When rhombohedral calcium zirconium nitride CaZrN2 (R-3m) is calculated with r²SCAN, the V/N is 13.3 Å^3/atom.
When orthorhombic intermetallic Ca2Pd2In (Immm) is calculated with PBEsol, the V/N is 22.4 Å^3/atom.